Q: What does WC give for GeHfO3 (Pm-3m)?
A: The volume of the unit cell (Z = 1) is 67.54 Å³ and the volume per atom is 13.51 Å³.

Q: What does r2SCAN+D4 give for C8H7ONS (Pc)?
A: The volume of the unit cell (Z = 2) is 373.0 Å³.